Computed values

Q: What does MACE-MPA-0 (machine-learned potential) give for PtAuMg2 (R-3m, No. 166)?
A: The unit cell volume (hexagonal axes) is 210.6 Å³ and the number of formula units Z is 3.

Task: estimate the DFT-PBEsol result for Y3Si2F (P-4m2, No. 115).
Answer: unit cell volume (Z = 1) 136.3 Å³

Q: What does DFT (r2SCAN) give for MoVN2 (Pmm2, No. 25)?
A: The unit cell volume is 37.36 Å³ and the number of formula units Z is 1.

Q: What does r2SCAN+rVV10 give for AgMg3Pd(PO4)3 (C2/c)?
A: The unit cell volume (80 atoms) is 886.4 Å³.

Task: estimate the rVV10 result for C4H4I2ZnN2 (Imma, No. 74).
Answer: unit cell volume 780.5 Å³ and number of formula units Z 4

Task: estimate the DFT (r2SCAN) result for CaMgSn2O6 (Pmn21, No. 31).
Answer: unit cell volume (Z = 2) 234.2 Å³ and volume per atom 11.71 Å³

Task: estimate the rVV10+U result for BaSrZrSnO6 (Pmmm, No. 47).
Answer: unit cell volume 146.0 Å³, number of formula units Z 1 and volume per atom 14.60 Å³

Q: What does PBE+D3(BJ) give for MgAg3 (P63/mmc)?
A: The unit cell volume is 135.9 Å³ and the number of formula units Z is 2.

Q: What does r2SCAN+D3(BJ)-ATM give for CdP2 (Pna21)?
A: The unit cell volume is 276.8 Å³, the number of atoms in the cell is 12 and the volume per atom is 23.07 Å³.

Q: What does DFT (r2SCAN) give for ScCrF6 (Fm-3m)?
A: The unit cell volume is 479.0 Å³ and the number of formula units Z is 4.

Q: What does DFT (r2SCAN) give for LiCaSn (P-6m2)?
A: The unit cell volume is 225.1 Å³ and the number of atoms in the cell is 9.

Q: What does DFT (LDA) give for CaSn2S3 (I4/mmm, No. 139)?
A: The unit cell volume is 272.3 Å³ and the number of formula units Z is 2.

Q: What does DFT (r2SCAN) give for Y6GaAs2Se3 (C2/m)?
A: The unit cell volume (24 atoms) is 591.8 Å³ and the volume per atom is 24.66 Å³.

Task: estimate the SevenNet-0+D3(BJ) (machine-learned potential) result for SrRhO6Cl (P312, No. 149).
Answer: unit cell volume 120.5 Å³ and number of formula units Z 1

Task: estimate the DFT (r2SCAN) result for AcCoO3 (R-3c, No. 167).
Answer: unit cell volume (hexagonal axes) 717.0 Å³, number of formula units Z 12 and volume per atom 11.95 Å³

Q: What does DFT (r2SCAN) give for Sc2Ag2C (R-3m, No. 166)?
A: The unit cell volume (hexagonal axes, 15 atoms) is 259.6 Å³.

Task: estimate the DFT (r2SCAN) result for Na2PbHf3O8 (R3m, No. 160).
Answer: unit cell volume (hexagonal axes) 625.4 Å³ and number of atoms in the cell 42

Q: What does DFT (r2SCAN) give for Rh6Pb2B (Fm-3m, No. 225)?
A: The unit cell volume (36 atoms) is 536.8 Å³.

Q: What does DFT (r2SCAN) give for Mo4PdAu3C2 (P-3m1)?
A: The unit cell volume is 290.6 Å³ and the number of atoms in the cell is 20.

Task: estimate the DFT-PBEsol result for Rh4Cu2In2BC (I4/mmm, No. 139).
Answer: unit cell volume 263.7 Å³, number of formula units Z 2 and volume per atom 13.18 Å³

Q: What does DFT (r2SCAN) give for Ba2Nb2O5 (Cmcm, No. 63)?
A: The unit cell volume is 2176 Å³, the number of atoms in the cell is 144 and the volume per atom is 15.11 Å³.

Q: What does r2SCAN+D3 give for YSeCl (Pnma, No. 62)?
A: The unit cell volume is 263.8 Å³ and the number of atoms in the cell is 12.

Q: What does HISS give for AgCu2AlO4 (I-42m, No. 121)?
A: The unit cell volume (16 atoms) is 179.8 Å³.

Task: estimate the DFT-PBE result for Pb3C2Ge (P63mc, No. 186).
Answer: unit cell volume (Z = 2) 292.7 Å³